Simulation summary

r2SCAN+D3(BJ) predicts that orthorhombic VOCl in Pmmn has a volume of the unit cell (Z = 2) of 97.80 Å³.
MACE-MPA-0+D3(BJ) (machine-learned potential) gives cubic NbFeSb in F-43m a unit cell volume of 200.7 Å³ and a number of atoms in the cell of 12.
GFN1-xTB (tight binding) gives trigonal ordered In0.25Ga0.75P in P3m1 a unit cell volume of 185.3 Å³ and a number of atoms in the cell of 8.
PBE predicts that tetragonal SrPbTi2O6 in P4/mmm has a volume of the conventional unit cell (Z = 1) of 123.8 Å³ and a volume per atom of 12.38 Å³.
OFR2 gives rhombohedral BaZn2Ni in R3m a unit cell volume (hexagonal axes, 12 atoms) of 261.8 Å³ and a volume per atom of 21.82 Å³.
optB88-vdW predicts that cubic WSi in Pm-3m has a unit cell volume (2 atoms) of 28.86 Å³ and a volume per atom of 14.43 Å³.
PBE predicts that hexagonal BaSr3Mn4O12 in P-6m2 (remark: not the ground state) has a unit cell volume of 247.3 Å³ and a number of formula units Z of 1.
r2SCAN predicts that güggenite (MgCu2O3) has a cell volume V (12 atoms) of 119.5 Å³ and a volume per atom of 9.961 Å³.
r2SCAN gives rhombohedral Li3Ca9Nd3Mg34Zn9 in R3m a unit cell volume (hexagonal axes) of 4117 Å³, a number of formula units Z of 3 and a volume per atom of 23.66 Å³.
r2SCAN predicts that orthorhombic RbCdInF6 in Imma has a unit cell volume (Z = 4) of 690.5 Å³.
PBEsol gives orthorhombic La2Zr2BiSb in Fmm2 a cell volume of 663.6 Å³ and a number of formula units Z of 4.
r2SCAN predicts that CaIrSn2 in Cmcm has a unit cell volume of 356.0 Å³, a number of atoms in the cell of 16 and a volume per atom of 22.25 Å³.
PBEsol predicts that rhombohedral ordered Si2.5Ge0.5N4 in R-3m has a cell volume V (hexagonal axes) of 362.7 Å³ and a number of atoms in the cell of 42.
PBEsol predicts that S-phase MgCuAl2 has a unit cell volume (16 atoms) of 258.7 Å³ and a volume per atom of 16.17 Å³.
PBEsol predicts that tetragonal Mg2Sc2Ni in I4/mmm has a conventional cell volume of 196.7 Å³, a number of atoms in the cell of 10 and a volume per atom of 19.67 Å³.
r2SCAN+rVV10 predicts that cubic NaTl2BiCl6 in Fm-3m has a unit cell volume (40 atoms) of 1187 Å³.